Rb2O2H2SeCl4 (Cmc2_1) | r²SCAN | calculated non-polar reference's band gap 1.38 eV
TeSeO4 (Cc) | r²SCAN | calculated non-polar reference's band gap 1.16 eV
Cs2MnV2O6Br2 (Cmm2) | r2SCAN+U | calculated non-polar reference's band gap 2.29 eV